Calculated properties

formula & symmetry & theory & result \\
\hline
GdPt2Ge2 & P4/nmm & DFT-r2SCAN & unit cell volume 186.0 Å³; number of formula units Z 2 \\
V$_{2}$GeC & #194 & DFT-PBEsol & unit cell volume 92.24 Å³; number of atoms in the cell 8; volume per atom 11.53 Å³ \\